{"compound": "ordered Zr₁.₅Ti₁.₅Sn", "space_group": "P6̄m2", "system": "1 + 1 superlattice", "method": "MACE-MPA-0 (machine-learned potential)", "volume [Å³ per atom]": 20.0}
{"compound": "CdMgS₄Zn₂", "space_group": "P4̄2m", "system": "-2% biaxial strain in the (001) plane", "method": "HSE06 hybrid DFT", "volume [Å³ per atom]": 21.6}